Computed values

Calculations on conduction-band electrons in AuGeP [C2] with r2SCAN+SOC (remark: The undoped crystal's own electrons and holes change the coefficient by 10 μV/K or more up to 10¹⁸ per cm³ at 600 K and up to 10¹⁹ at 900 K, and the second set's often at heavier doping and lower temperature too. Those values, of which some even have their sign reversed, hang on the gap, and on giving electrons and holes the same relaxation time. r2SCAN usually makes a gap too narrow. HSE06 gives these bands a gap of 0.57 eV) yield a maximum power factor divided by relaxation time at 300 K with a Seebeck coefficient magnitude of at least 100 μV/K of 5.8 ×10¹⁰ W/(m K² s) and a maximum power factor divided by relaxation time at 600 K with a Seebeck coefficient magnitude of at least 100 μV/K of 51 ×10¹⁰ W/(m K² s).
Calculations on electrons in KCaCl3 [Pm-3m] with HSE06+SOC yield a (S²σ/τ)_max at T = 300 K of 2.8 ×10¹⁰ W/(m K² s), a (S²σ/τ)_max at T = 600 K of 7.8 ×10¹⁰ W/(m K² s) and a (S²σ/τ)_max at T = 900 K of 14 ×10¹⁰ W/(m K² s).